Calculated properties

## SrLaMnSbO6 (Pc, no. 7)
r2SCAN+U results
total magnetic moment: 0.00 μB per formula unit

## SnReSe4 (P-3m1, no. 164)
rev-vdW-DF2 results
remark: another spin order may be lower
magnetic moment per formula unit: 0.90 μB

## Mn2STe (R-3m, no. 166)
DFT (PBEsol) results
remark: not the ground state
magnetic moment per formula unit: 8.33 μB

## CoPdGe2 (Pmc2_1, no. 26)
DFT (r2SCAN) results
magnetic moment: 0.00 μB per formula unit

## Ag8Cd4FeSn3Se12S4 (Cm, no. 8)
r2SCANh results
total spin moment: 4.00 μB per formula unit

## NiSn(PO4)2 (P21/m)
r2SCAN+U results
magnetic moment: 0.00 μB per formula unit

## Hf2MoO7 (P2_1/m, no. 11)
r2SCAN+rVV10 results
magnetic moment: 0.00 μB/formula unit

## PrO(NO3) (Aem2, no. 39)
r2SCAN+D4 results
remark: 4f moments left out
total spin moment: 0.00 μB per formula unit

## EuPdAs (P6_3/mmc, no. 194)
DFT (r2SCAN) results
magnetic moment: 0.00 μB/formula unit

## K2NaInAs2 (Ibam, no. 72)
hybrid DFT (HSE06) results
total magnetic moment: 0.00 μB per formula unit

## Mg2Co4As3P (Amm2, no. 38)
hybrid DFT (HSE06) results
remark: another spin order may be lower
total spin moment: 3.06 μB per formula unit

## Mn15O16 (Immm)
r2SCAN+U results
remark: the magnetic order is undecided
magnetic moment: 5.00 μB/formula unit

## SrVF6 (R-3m, no. 166)
WC results
remark: another spin order may be lower
total magnetic moment per formula unit: 1.00 μB

## VSbO5 (P2_1/c, no. 14)
r2SCAN+rVV10 results
net moment per formula unit: 0.00 μB

## Li4(I2)(TeO3)2 (P21/c)
r2SCAN+rVV10 results
total magnetic moment: 0.00 μB/formula unit

## Rb3SnCl6 (P2_1/c, no. 14)
r2SCAN+rVV10 results
net moment: 0.00 μB per formula unit

## Ba3RuFe2Se9 (P-3m1, no. 164)
hybrid DFT (HSE06) results
remark: another spin order may be lower
magnetic moment: 13.65 μB per formula unit

## K3RaI4 (P63/mmc)
r2SCAN+rVV10 results
magnetic moment: 0.99 μB/formula unit

## VRuSi (Pnma, no. 62)
DFT (PBE) results
net moment: 0.00 μB per formula unit

## Sc2Mg3 (I4/mmm, no. 139)
r2SCAN+rVV10 results
magnetic moment per formula unit: 0.00 μB

## hexagonal Pt2Si
DFT (r2SCAN) results
net moment: 0.00 μB per formula unit

## hexagonal Co3N
DFT (r2SCAN) results
total magnetic moment: 0.00 μB/formula unit

## NaZr2N3 (Immm, no. 71)
DFT (r2SCAN) results
magnetic moment per formula unit: 0.00 μB

## BeB2 (Cmcm)
DFT (r2SCAN) results
magnetic moment per formula unit: 0.00 μB

## Pt3Mn4 (R3, no. 146)
DFT (PBEsol) results
remark: not the ground state; doubtful: the cells may be in different spin or electronic states, so their differences needn't come from the stated change
magnetic moment: 14.63 μB/formula unit

## Mn3Co5Pd2 (P3m1)
DFT (r2SCAN) results
remark: another spin order may be lower
magnetic moment: 21.17 μB/formula unit

## KTaWO6 (Ima2, no. 46)
DFT (r2SCAN) results
net magnetic moment: 0.00 μB per formula unit

## LuNiP (P-6m2)
DFT (PBE) results
total spin moment per formula unit: 0.00 μB

## GdSc2Be3Si3 (P-6m2, no. 187)
DFT (r2SCAN) results
total spin moment: 0.00 μB per formula unit

## RhCo3Pt (R3m, no. 160)
r2SCAN+rVV10 results
remark: another spin order may be lower
total magnetic moment: 6.63 μB per formula unit

## MgRu2Si2 (I4/mmm, no. 139)
DFT (r2SCAN) results
total spin moment: 0.00 μB/formula unit

## Rb3YF6 (Fm-3m)
DFT (r2SCAN) results
magnetic moment: 0.00 μB/formula unit